Simulation summary

[r2SCAN] Ba3Si6O12N2 in P-3: percent a-axis strain at 1% volumetric strain = 0.25, axial strain εc (%) at a volume strain of 1% = 0.50
[r2SCAN] WCo₃ in Pmmn, orthorhombic: percent a-axis strain at 1% volumetric strain = 0.38, per cent change in b-axis length for a unit-cell volume change of 1 per cent = 0.32, axial strain εc (%) at a volume strain of 1% = 0.30
[r2SCAN] chalcopyrite-type CuPN₂: percent a-axis strain at 1% volumetric strain = 0.39, axial strain εc (%) at a volume strain of 1% = 0.22
[r2SCAN] SrZrO₃ in Cmcm, orthorhombic: percent a-axis strain at 1% volumetric strain = 0.38, per cent change in b-axis length for a unit-cell volume change of 1 per cent = 0.30, axial strain εc (%) at a volume strain of 1% = 0.32
[r2SCAN] Yb₂Sn in P6₃/mmc, hexagonal: percent a-axis strain at 1% volumetric strain = 0.27, axial strain εc (%) at a volume strain of 1% = 0.45
[r2SCAN] BeO in P63/m: percent a-axis strain at 1% volumetric strain = 0.36, axial strain εc (%) at a volume strain of 1% = 0.27
[r2SCAN] Hf(CN2)2 in Pbcn: percent a-axis strain at 1% volumetric strain = -0.73, per cent change in b-axis length for a unit-cell volume change of 1 per cent = 1.25, axial strain εc (%) at a volume strain of 1% = 0.48
[r2SCAN] HfZrO4 in Cmmm: percent a-axis strain at 1% volumetric strain = 0.39, per cent change in b-axis length for a unit-cell volume change of 1 per cent = 0.41, axial strain εc (%) at a volume strain of 1% = 0.20
[r2SCAN] perovskite-type CuTa₂O₆ in Pmmm, orthorhombic: percent a-axis strain at 1% volumetric strain = 0.33, per cent change in b-axis length for a unit-cell volume change of 1 per cent = 0.33, axial strain εc (%) at a volume strain of 1% = 0.35
[r2SCAN] Fe6GaGe in P4/mmm: percent a-axis strain at 1% volumetric strain = 0.34, axial strain εc (%) at a volume strain of 1% = 0.31